indium(II) telluride in R3m | r²SCAN and r²SCAN+rVV10 | static dielectric constant 10.7
ScSb3S6 in R-3 | DFT-r2SCAN | static dielectric constant 29.6